| Formula | Symmetry | Case | Functional | Remark | Result |
|---|---|---|---|---|---|
| La$_3$Zn$_2$Ga$_4$ | C2/m, No. 12 | - | r²SCAN | - | partial DOS of La 5d states at E$_F$ per eV and La atom 0.96; partial DOS of La 4f states at E$_F$ per eV and La atom 0.071; partial DOS of Zn 3d states at E$_F$ per eV and Zn atom 0.015; partial DOS of Ga 4s states at E$_F$ per eV and Ga atom 0.010; partial DOS of Ga 4p states at E$_F$ per eV and Ga atom 0.46 |
| a-Si$_{0.8}$Ga$_{0.2}$O$_{1.9}$/Ge heterojunction | - | - | r²SCAN with hybrid band edges | a learned potential made the glass; this method failed its lab check | conduction band step from Ge to Si$_{0.8}$Ga$_{0.2}$O$_{1.9}$ 3.318 eV; valence band step from Si$_{0.8}$Ga$_{0.2}$O$_{1.9}$ to Ge 4.284 eV |
| ordered Hg$_{0.25}$Cd$_{0.75}$Te | P$\bar{4}$m2, No. 115 | - | r²SCAN | signs depend on the cell's orientation | NLO coefficient d31 -139 pm/V |
| ordered In$_{0.5}$Al$_{0.5}$Sb | I$\bar{4}$2d, No. 122 | - | r²SCAN + spin-orbit coupling | The undoped crystal's own electrons and holes change the coefficient by 10 μV/K or more up to 10¹⁸ per cm³ at 900 K, and the second set's often at heavier doping and lower temperature too. Those values hang on the gap, and on giving electrons and holes the same relaxation time. r2SCAN usually makes a gap too narrow. HSE06 gives these bands a gap of 1.15 eV | intrinsic Seebeck coefficient at 600 K with DOS scattering -674 μV K⁻¹; intrinsic Seebeck coefficient at 900 K with DOS scattering -384 μV K⁻¹ |
| BaSr$_2$Ti$_3$O$_9$ | P$\bar{3}$m1, No. 164 | biaxially strained by +2.4% in the (0001) plane | PBEsol | - | direction-averaged hole mass m$_h$ (harmonic mean) 1.202 m0; strain energy per atom 15.23 meV atom⁻¹; mean in-plane stress (negative in compression) 8.438 GPa |
| BeCd$_2$ZnAs$_8$ | C222, No. 21 | - | r²SCAN+rVV10 | - | theoretical density 5.64 g/cm³; formation energy with respect to competing phases 70 meV atom⁻¹; E$_{coh}$ 2.83 eV per atom |
| AlSiCN | P3m1, No. 156 | S interstitial defect ($\mathrm{S_{i}}$) | r²SCAN, against HSE06's band edges | - | E$_C$ − E$_D$ 3.36 eV; distance of the deepest charge transition level from the closer band edge 1.06 eV |
| CaLuS$_2$ | P6$_3$/mmc, No. 194 | - | PET-OMAD-S (machine-learned potential) | - | min. optical phonon freq. at Γ (imag. as negative) 50.55 cm^-1 |
| cubic antiperovskite Ni$_3$ZnN (100) | - | slab: large | RPBE | - | DFT (RPBE) adsorption energy for H* -0.35 eV; ΔE_CH$_3$* (RPBE) 0.83 eV; difference in adsorption energy (H minus CH$_3$) calculated with the RPBE functional -1.19 eV |
| amorphous Hf69Ta31 oxide | - | - | r²SCAN | a learned potential made the glass | total dielectric constant (electronic + ionic) 19.534 |
| NiPd$_4$AlAs | P4/mmm, No. 123 | - | r²SCAN | - | ε$_2$^inter(3 eV) 11; ε$_2$^inter(5 eV) 5.8 |
| TlSr$_2$YCu$_2$O$_7$ | Pmm2, No. 25 | - | r²SCAN | - | electron mass parallel to the a-axis 0.70 m0; electron effective mass along [001] 0.74 m0; b-axis electron effective mass 47 m0 |
| Y$_3$SnB | Pm$\bar{3}$m, No. 221 | - | r²SCAN | - | volume-normalized absorption cross section of a small nanosphere in water (400–700 nm) 12 μm²/μm³; volume-normalized absorption cross section of a small nanosphere in water (700–1350 nm) 5.1 μm²/μm³ |
| CrB-type VB | Cmcm, No. 63 | - | HSE06 + spin-orbit coupling | - | thermoelectric power of the undoped crystal at 300 K -18 μV K⁻¹; thermoelectric power of the undoped crystal at 600 K -31 μV K⁻¹; thermoelectric power of the undoped crystal at 900 K -40 μV K⁻¹ |
| Ca$_2$Mg$_5$Ag$_4$ | Fmmm, No. 69 | - | r²SCAN | - | ω$_p$ 4.97 eV; RMS Fermi velocity 6.79 ×10⁵ m/s; electrical resistivity times electron MFP 14.7 ×10⁻¹⁶ Ω m²; minimum plasma energy ħω_p 4.53 eV; highest plasma frequency ω$_p$ in any direction 5.75 eV; ρ$_{0λ}$ along the best axis 11.4 ×10⁻¹⁶ Ω m² |
| Ti$_4$Al$_3$ | - | (0001) thin film, approx. thickness 11 Å, Si instead of the outermost Al | r²SCAN | doubtful: the cells may be in different spin or electronic states, so their differences needn't come from the stated change | work function φ 4.18 eV |
| CsK$_2$ScP$_2$O$_8$ | P$\bar{3}$m1, No. 164 | neutral K vacancy ($\mathrm{V_{K}}$), supercell of 28 atoms | r²SCAN | - | total spin magnetic moment of the cell 1 μ_B; largest single-site spin moment (m$_{max}$) 0.138 μ_B |
| zinc blende MgTe | - | - | r²SCAN+rVV10 and r²SCAN | - | C$_{11}$ 49.0 GPa; C$_{12}$ 33.5 GPa; C$_{44}$ 18.9 GPa |
| AlN | - | Ge–Ge defect pair ($\mathrm{Ge_{Al}}$–$\mathrm{Ge_{Al}}$) | HSE06 | the host may rearrange around Ge_Al–Ge_Al(-2) | μ$_{spin}$(q = -2) 0 μ_B |
| BaSbO$_3$ | Fm$\bar{3}$m, No. 225 | - | r²SCAN | - | net magnetization 0.00 μB/atom |
| NaZn$_4$P$_3$ | R$\bar{3}$m, No. 166 | - | HSE06 | - | net magnetization 0.00 μB/atom |
| chalcopyrite AgAlS$_2$ | - | Bi-on-S substitution ($\mathrm{Bi_{S}}$), substituted fraction x = 1/16 | DD-RSH-CAM | - | theoretical gap between the highest occupied and lowest unoccupied levels 1.384 eV; total spin magnetic moment of the cell 1 μ_B; largest single-site spin moment (m$_{max}$) 0.275 μ_B |
| Fe2Rh3Pt3 | Pmmm | - | r²SCAN | - | average Bader volume of Fe 9.7 Å³; average Bader volume of Rh 14.4 Å³; average Bader volume of Pt 16.6 Å³ |
| CdZnMnTe$_3$ | Imm2, No. 44 | - | r²SCAN+rVV10 | - | electron effective mass m* 0.28 m0 |